DFT results

SrMoO3 [C2/m] by r2SCAN+U shifted to the HSE06 gap → static index of refraction (electronic only) 2.86, optical permittivity ε_opt 8.20, long-wavelength birefringence 1.236, optical anisotropy Δn (589 nm) 1.978, direct absorption edge (α = 1 μm⁻¹) 1.28 eV
CoC6N6H3 [P-31m] by r2SCAN shifted to the HSE06 gap → static index of refraction (electronic only) 1.69, optical permittivity ε_opt 2.87, refractive index at a wavelength of 589 nm 1.71, long-wavelength birefringence 0.057, optical anisotropy Δn (589 nm) 0.059, Abbe number Vd 50
C9H6O8Pb2 [P-1] by r2SCAN+rVV10 shifted to the HSE06 gap → static index of refraction (electronic only) 1.92, optical permittivity ε_opt 3.67, refractive index at a wavelength of 589 nm 1.97, long-wavelength birefringence 0.256, optical anisotropy Δn (589 nm) 0.286, Abbe number Vd 23
Cd2SnSiAs4 [I-4] by r2SCAN+rVV10 shifted to the HSE06 gap → static index of refraction (electronic only) 3.42, optical permittivity ε_opt 11.7, refractive index at a wavelength of 589 nm 4.35, long-wavelength birefringence 0.018, optical anisotropy Δn (589 nm) 0.101, direct absorption edge (α = 1 μm⁻¹) 1.04 eV
LaInIrO6 [P-31c] by r2SCAN shifted to the HSE06 gap → static index of refraction (electronic only) 2.47, optical permittivity ε_opt 6.12, refractive index at a wavelength of 589 nm 3.32, long-wavelength birefringence 0.206, optical anisotropy Δn (589 nm) 0.740, direct absorption edge (α = 1 μm⁻¹) 2.04 eV
V2O3 [Pbca] by r2SCAN+U shifted to the HSE06 gap → static index of refraction (electronic only) 2.50, optical permittivity ε_opt 6.25, refractive index at a wavelength of 589 nm 2.94, long-wavelength birefringence 0.129, optical anisotropy Δn (589 nm) 0.355, direct absorption edge (α = 1 μm⁻¹) 2.20 eV
SiNF [Pmn21] by r2SCAN+rVV10 shifted to the HSE06 gap → static index of refraction (electronic only) 1.67, optical permittivity ε_opt 2.80, refractive index at a wavelength of 589 nm 1.69, long-wavelength birefringence 0.125, optical anisotropy Δn (589 nm) 0.131, Abbe number Vd 70
AlTa4Te6Se2 [Imm2] by r2SCAN+rVV10 shifted to the HSE06 gap → static index of refraction (electronic only) 3.67, optical permittivity ε_opt 13.5, refractive index at a wavelength of 589 nm 3.21, long-wavelength birefringence 0.125, optical anisotropy Δn (589 nm) 0.712, direct absorption edge (α = 1 μm⁻¹) 1.05 eV
Rb2CdZnP2 [P-6m2] by r2SCAN+rVV10 shifted to the HSE06 gap → static index of refraction (electronic only) 2.69, optical permittivity ε_opt 7.22, refractive index at a wavelength of 589 nm 2.95, long-wavelength birefringence 0.739, optical anisotropy Δn (589 nm) 0.908
Sr2(PO4)Cl [Pbcm] by r2SCAN shifted to the HSE06 gap → static index of refraction (electronic only) 1.66, optical permittivity ε_opt 2.76, refractive index at a wavelength of 589 nm 1.68, long-wavelength birefringence 0.017, optical anisotropy Δn (589 nm) 0.018, Abbe number Vd 65
EuSeO3 [Pnma] by r2SCAN shifted to the HSE06 gap → static index of refraction (electronic only) 2.33, optical permittivity ε_opt 5.44, refractive index at a wavelength of 589 nm 2.22, long-wavelength birefringence 0.329, optical anisotropy Δn (589 nm) 0.666, direct absorption edge (α = 1 μm⁻¹) 1.79 eV
KAgScCl5 [C2/c] by r2SCAN+rVV10 shifted to the HSE06 gap → static index of refraction (electronic only) 1.79, optical permittivity ε_opt 3.19, refractive index at a wavelength of 589 nm 1.83, long-wavelength birefringence 0.049, optical anisotropy Δn (589 nm) 0.058, Abbe number Vd 27
K2ReO4 [C2/m] by r2SCAN shifted to the HSE06 gap → static index of refraction (electronic only) 1.79, optical permittivity ε_opt 3.20, refractive index at a wavelength of 589 nm 1.87, long-wavelength birefringence 0.099, optical anisotropy Δn (589 nm) 0.153, direct absorption edge (α = 1 μm⁻¹) 2.32 eV
LiCa2NpO6 [R3] by r2SCAN shifted to the HSE06 gap → static index of refraction (electronic only) 2.02, optical permittivity ε_opt 4.07, refractive index at a wavelength of 589 nm 2.08, long-wavelength birefringence 0.038, optical anisotropy Δn (589 nm) 0.041, Abbe number Vd 21
TlTiVCl6 [C2/c] by r2SCAN+U+rVV10 shifted to the HSE06 gap → static index of refraction (electronic only) 1.88, optical permittivity ε_opt 3.52, refractive index at a wavelength of 589 nm 1.99, long-wavelength birefringence 0.023, optical anisotropy Δn (589 nm) 0.106, direct absorption edge (α = 1 μm⁻¹) 2.28 eV
NaBiCrMoO8 [I-4] by r2SCAN shifted to the HSE06 gap → static index of refraction (electronic only) 2.32, optical permittivity ε_opt 5.40, refractive index at a wavelength of 589 nm 2.47, long-wavelength birefringence 0.124, optical anisotropy Δn (589 nm) 0.187, Abbe number Vd 10